First-principles data

Task: estimate the r2SCAN+rVV10 result for HfGeSe [P4/nmm, tetragonal].
Answer: volume of the unit cell 111.7 Å³, number of atoms in the cell 6 and volume per atom 18.62 Å³